| crystal | symmetry | method | magnetic moment [μB/formula unit] |
|---|---|---|---|
| RhPt$_{5}$ | C2/m | r²SCAN | 2.90 |